{"compound": "Nb3Ru2Au", "space_group": "No. 123", "method": "DFT-r2SCAN", "mean net atomic charge of Nb from Bader analysis [e]": 1.10, "mean net atomic charge of Ru from Bader analysis [e]": -1.13, "mean net atomic charge of Au from Bader analysis [e]": -1.03}
{"compound": "Re4Si7", "space_group": "No. 8", "method": "DFT-r2SCAN", "electronic density of states N(E_F) with SO coupling [per eV per atom]": 0.018}
{"compound": "Na3Cu3As2", "space_group": "R-3m", "method": "DFT-r2SCAN", "average electron effective mass [m₀]": 0.18}
{"compound": "Sr2CoTaO6", "space_group": "No. 225", "system": "Co monovacancy (VCo), defect formation energy minimized over growth conditions", "method": "r2SCAN with HSE06 band edges", "remark": "further charges may be stable", "formation energy in the +1 charge state with the Fermi level at the valence band maximum [eV]": 4.60, "formation energy in the -1 charge state with the Fermi level at the valence band maximum [eV]": 7.78, "formation energy in the -3 charge state with the Fermi level at the valence band maximum [eV]": 9.50}